When SrNi2Sn2 (Fddd) is calculated with DFT (r2SCAN), the Sr-site Vzz is -4.79 ×10²¹ V/m², the electric field gradient asymmetry η at the strontium nucleus is 0.04, the Sr quadrupolar coupling magnitude is 35.3 MHz, the maximum strontium nuclear quadrupole resonance (NQR) frequency is 5.88 MHz, the Ni-site Vzz is 1.79 ×10²¹ V/m² and the electric field gradient asymmetry η at the nickel nucleus is 0.57.
We ran DFT (r2SCAN) on GaIn3As3Sb (Cm) (remark: without LO-TO splitting) and found that its highest optical phonon frequency at Γ is 243 1/cm.
We ran DFT (r2SCAN) on Hf₂MoV₃ (R3̄m, no. 166) and found that its ωp is 3.41 eV, its rms electron group velocity at EF is 2.41 ×10⁵ m/s, its ρ·λ is 10.8 ×10⁻¹⁶ Ω m², its minimum plasma energy ħω_p is 3.22 eV, its maximum plasma energy ħω_p is 3.75 eV and its product of bulk resistivity and mean free path (ρ0λ) along the optimal axis is 8.63 ×10⁻¹⁶ Ω m².
When AlF₈NaSn₂ (P1̄, no. 2) is calculated with hybrid DFT (HSE06), the theoretical band gap is 5.36 eV.
We ran DFT (r2SCAN) on CrIn₂O₈Pu (Cmmm, no. 65) and found that its E above hull is 116 meV per atom, its E_coh is 4.98 eV per atom, its crystal density is 7.35 g/cm^3 and its SOC-corrected formation energy is -2.159 eV per atom.
We ran DFT (r2SCAN) on beta-BW and found that its small-sphere absorption in water over the 400–700 nm range is 14 μm²/μm³ and its small-sphere absorption in water over the 700–1350 nm range is 4.0 μm²/μm³.
We ran DFT (r2SCAN) on Ag₂O₁₂P₄Sr (P4/nbm, no. 125) and found that its maximum polar-mode LO frequency ωLO is 1331 1/cm.
When a GaLiO₄Si(1 1 0) slab (Pna2₁, no. 33) (terminated by Li over O and LiO, from the bulk band edges) is calculated with hybrid DFT (HSE06), the surface ionization potential (IP) is 8.69 eV.
We ran DFT (r2SCAN) on Ba₃Si₄ (P4₂/mnm, no. 136) and found that its Bader volume averaged over Ba sites is 30.4 Å3 and its Bader volume averaged over Si sites is 32.1 Å3.
When IrOSc₃ (R3̄c, no. 167) is calculated with DFT (r2SCAN), the magnetic moment on the scandium atom is 0.07 Bohr magnetons.
When CdCN₃H₆Br₃ (C2/c, no. 15) is calculated with r²SCAN+rVV10, the C44 is 5.3 GPa, the C55 is 7.0 GPa, the C66 is 4.6 GPa, the C15 is 2.1 GPa, the C25 is -4.8 GPa and the C35 is -5.1 GPa.
We ran SCAN+rVV10 on GeSi₂Sn (P3m1, no. 156) (under biaxial strain of -1% in the (101̄0) plane) and found that its near-Fermi-level density of states (DOS, window half-width ≈ 0.2 eV) is 0.092 states/eV per atom.
When C₃Ca₂MgO₉ (P31c, no. 159) is calculated with DFT (r2SCAN), the formation energy is -2.35 eV per atom.
We ran DFT (r2SCAN) on C₂SbSiTi₄ (P6̄m2, no. 187) and found that its Bader volume averaged over Ti sites is 9.4 Å3, its Bader volume averaged over Si sites is 21.5 Å3, its Bader volume averaged over C sites is 13.5 Å3 and its Bader volume averaged over Sb sites is 24.9 Å3.
We ran r²SCAN+rVV10 on C₅H₈F₄N₂O (C2/c, no. 15) and found that its distance between the nearest carbon and hydrogen atoms is 1.09 Å, its distance between the nearest nitrogen and fluorine atoms is 1.41 Å, its distance between the nearest carbon and oxygen atoms is 1.45 Å and its NN C–C separation is 1.52 Å.
When liberite (BeLi₂O₄Si) (temperature: 300 K) is calculated with DFT (r2SCAN), the single-grain lattice thermal conductivity κl (a axis, 100 nm grain) is 15 W/mK, the b-axis lattice thermal conductivity of a single 100 nm grain is 14 W/mK and the κL along c in a single 100 nm grain is 15 W/mK.
We ran LAK on AgBaCaIrN (Imma, no. 74) (remark: doubtful: it includes the strain energy of another functional's geometry) and found that its formation energy is -0.52 eV per atom.
When Hg (R-3m) is calculated with DFT (r2SCAN), the D(EF) with spin-orbit interaction is 0.30 per eV per atom.
When Cu₂O₄S₂Sb₂Y (I4/mmm, no. 139) is calculated with r²SCAN+rVV10, the L* (CIELAB colour) is 58, the color coordinate a* is -3, the yellowness (b*) is 5 and the C* is 6.
When Y6Al2N (Fm-3m) is calculated with DFT (r2SCAN), the small-sphere absorption in water over the 400–700 nm range is 23 μm²/μm³ and the small-sphere absorption in water over the 700–1350 nm range is 5.6 μm²/μm³.
We ran G0W0 with the Bethe-Salpeter equation (from r²SCAN) on Ba2ZnSi2O7 (P-421m) and found that its lowest G₀W₀-BSE excitation energy at Q = 0 is 6.35 eV and its theoretical exciton binding energy included in the optical gap is 0.89 eV.
We ran PBEsol+DMFT on CoSSeTi₃Zr₃ (P6̄, no. 174) and found that its maximum long-time d-shell magnetic moment in the paramagnetic phase is 0.141 Bohr magnetons, its largest instantaneous d-electron local moment is 1.620 Bohr magnetons and its quasi-particle mass in units of the bare band mass is 1.143.
We ran DFT (r2SCAN) on Cu₃Ir (Pnma, no. 62) and found that its magnetic moment per atom is 0.00 μ_B/atom.
When PPdY (P6₃/mmc, no. 194) is calculated with DFT (r2SCAN), the N(EF) is 0.33 per eV per atom.